Calculated properties

LuAgF₄ (space group P4/mmm, no. 123) by HSE06+BSE (remark: doubtful) -> binding energy of the first direct exciton 1.986 eV
ordered Mg₀.₈Cd₀.₂S (space group I4̄m2, no. 119), V_Mg, site 4e at 0 0 0.4 by r2SCAN with HSE06 band edges (remark: further charges may be stable) -> number of unpaired electrons in the +4 charge state 0.00, number of unpaired electrons in the +2 charge state 0.00, number of unpaired electrons in the -1 charge state 1, number of unpaired electrons in the -2 charge state 0.00
FeSn(BO3)2 (space group P-1) by r2SCAN+U and HSE06 -> static dielectric constant 8
BaSrAsCl (space group R3m, no. 160) by r2SCAN+rVV10 -> volume 33 Å³/atom
ordered SnSe₀.₅S₀.₅ (space group P2₁/m, no. 11) by r2SCAN+rVV10 -> total magnetic moment per atom 0.0 Bohr magnetons per atom
CeIrGe (space group Pnma, no. 62) by DFT-r2SCAN -> heat of formation -0.9 eV per atom
SnWO₄ (space group P2/c, no. 13) by DFT-r2SCAN -> energy above the hull (EAH) 47 meV per atom, cohesive energy of the solid 5.74 eV per atom, ρ 6.49 g/cm^3, E_form (SOC) -1.963 eV per atom [measured: SnWO4 (phase not stated): formation enthalpy = -1163 kJ/mol (298 K)]
CuGaSn₂O₆ (space group R3, no. 146) by SevenNet-l3i5 (machine-learned potential) -> Hill shear modulus 46.98 GPa, isotropic Young's modulus in the Voigt–Reuss–Hill (VRH) scheme 126.0 GPa, elastic constant C11 250.3 GPa, elastic constant C12 126.2 GPa, elastic constant C13 76.75 GPa, elastic constant C33 172.1 GPa
TbFe₆Ga₆ (space group Immm, no. 71) by DFT-r2SCAN -> volume 14 Å³/atom
Mg4Zn3O7 (space group R-3m), at 4 GPa by DFT-PBEsol -> volume 9 Å³/atom
LiGdAg₈Hg₁₄B₈Se₃₂ (space group P4̄, no. 81) by r2SCAN+rVV10 -> volume 24 Å³/atom
pyrochlore Lu₂Ti₂O₇, (100) facet, half a plane of Lu₂Ti₂ termination above O by DFT-r2SCAN -> calculated forbidden gap width at the crystal surface 2.03 eV